Simulation summary

Q: What does r²SCAN+SOC give for TaRh5 in P-62m?
A: The cell volume is 85.55 Å³ and the number of atoms in the cell is 6.

Q: What does DFT (PBEsol) give for Zn₆CdSe₇ in No. 160?
A: The cell volume (hexagonal axes) is 970.9 Å³ and the number of atoms in the cell is 42.

Task: estimate the PET-OMAD-S (machine-learned potential) result for Sr2OCl2 in Cmmm.
Answer: cell volume 232.0 Å³ and number of atoms in the cell 10

Q: What does r²SCAN+D3(BJ) give for VTaHf₂S₄Se₄ in No. 12?
A: The cell volume (24 atoms) is 534.7 Å³ and the volume per atom is 22.28 Å³.

Q: What does DFT (PBEsol) give for CoAg₂Ru₂ in No. 160?
A: The cell volume (hexagonal axes) is 211.2 Å³, the number of atoms in the cell is 15 and the volume per atom is 14.08 Å³.

Task: estimate the DFT (PBEsol) result for NiCoGeSi in No. 25.
Answer: cell volume (4 atoms) 47.41 Å³ and volume per atom 11.85 Å³

Q: What does DFT (PBEsol) give for In₂CaBa₂Sb₄ in No. 12?
A: The cell volume is 584.3 Å³ and the number of atoms in the cell is 18.

Q: What does DFT (PBEsol) give for Cd6Te5Se in Cm?
A: The cell volume (Z = 2) is 794.6 Å³.

Task: estimate the r²SCAN+rVV10 result for HfNiSi3 in Cmmm.
Answer: cell volume 292.0 Å³ and number of formula units Z 4

Task: estimate the DFT (PBEsol) result for SrRuO3 in I4/mcm.
Answer: cell volume 238.3 Å³ and number of atoms in the cell 20

Q: What does r²SCAN+rVV10 give for PuTh₂Tl₃Te₆ in No. 12?
A: The cell volume is 852.5 Å³, the number of atoms in the cell is 24 and the volume per atom is 35.52 Å³.

Task: estimate the HSE06+D3 result for Ga₂BaSb₂ in No. 62.
Answer: cell volume (Z = 4) 596.2 Å³

Task: estimate the DFT (r2SCAN) result for Ga₂CoHf₆ in No. 189.
Answer: cell volume (9 atoms) 170.7 Å³

Q: What does HISS+SOC give for Zn₃LaSi in No. 107?
A: The cell volume (Z = 2) is 189.4 Å³.

Q: What does MACE-MPA-0 (machine-learned potential) give for SnHfCa₂PN₃ in No. 6?
A: The cell volume is 124.7 Å³ and the number of atoms in the cell is 8.

Q: What does DFT (r2SCAN) give for VH₄O₂BrCl in No. 8 (remark: not the ground state)?
A: The cell volume is 244.5 Å³, the number of atoms in the cell is 18 and the volume per atom is 13.58 Å³.

Q: What does DFT (PBEsol) give for RuMn₅ in No. 38?
A: The cell volume (12 atoms) is 130.6 Å³ and the volume per atom is 10.88 Å³.

Q: What does hybrid DFT (HSE06) give for MnNi₃Fe₄ in No. 47 (remark: doubtful: it relaxed to a cell whose proportions differ from the given one's by over 8%)?
A: The cell volume (8 atoms) is 99.20 Å³.

Q: What does DFT (r2SCAN) give for Cd₄BeSeTe₄ in No. 44?
A: The cell volume is 622.7 Å³, the number of atoms in the cell is 20 and the volume per atom is 31.13 Å³.

Q: What does hybrid DFT (HSE06) give for Sn₂Co₂Ca in No. 139?
A: The cell volume (Z = 2) is 196.3 Å³.

Task: estimate the r²SCAN+rVV10 result for Hg3MnS2F6 in P-3m1.
Answer: cell volume (12 atoms) 211.7 Å³

Q: What does SevenNet-0 (machine-learned potential) give for cubic K2SiF6 in Fm-3m?
A: The cell volume is 565.4 Å³ and the number of atoms in the cell is 36.

Q: What does DFT (PBE) give for Al₂ScGaN₄ in No. 166?
A: The cell volume (hexagonal axes, 24 atoms) is 229.3 Å³ and the volume per atom is 9.555 Å³.

Task: estimate the DFT (PBE) result for Pb₅SnGe₆ in No. 115.
Answer: cell volume (Z = 1) 394.9 Å³

Q: What does hybrid DFT (HSE06) give for ZnGaYLa in No. 216?
A: The cell volume is 399.8 Å³, the number of atoms in the cell is 16 and the volume per atom is 24.99 Å³.

Task: estimate the SevenNet-0+D3(BJ) (machine-learned potential) result for ZnMgSiO₄ in No. 8.
Answer: cell volume (Z = 4) 314.8 Å³

Q: What does DFT (r2SCAN) give for Si₃BN₅ in No. 174?
A: The cell volume is 260.3 Å³, the number of formula units Z is 3 and the volume per atom is 9.640 Å³.

Q: What does DFT (PBE) give for Co₂Fe₂TmC in No. 35?
A: The cell volume is 290.6 Å³ and the number of atoms in the cell is 24.

Task: estimate the r²SCAN+rVV10 result for Ti3FeRu2P3 in Amm2.
Answer: cell volume 237.4 Å³, number of atoms in the cell 18 and volume per atom 13.19 Å³

Q: What does r²SCAN+U give for Ni₁₅Y₁₆ErO₅₅F in No. 160?
A: The cell volume (hexagonal axes) is 2886 Å³, the number of formula units Z is 3 and the volume per atom is 10.93 Å³.

Q: What does r²SCAN+rVV10 give for Ce2ZnAs4 in P-4m2?
A: The cell volume (7 atoms) is 157.4 Å³.

Q: What does DFT (PBE) give for Pt₂CsGe₂ in No. 69?
A: The cell volume (20 atoms) is 545.6 Å³ and the volume per atom is 27.28 Å³.